compound, space group, functional, ΔE_hull [meV per atom], atomisation energy per atom [eV atom⁻¹], DOS at the Fermi level [per eV per atom], Sommerfeld constant without mass enhancement [mJ/(mol K²)], crystal density [g/cm^3]
tetragonal MnPd5Cu2, I4/mmm, DFT-r2SCAN, 34, 4.15, 0.59, 11.04, 10.5
monoclinic Ca2LaInSe4, P2/m, r2SCAN+rVV10, 117, 4.63, 0.04, 0.64, 4.79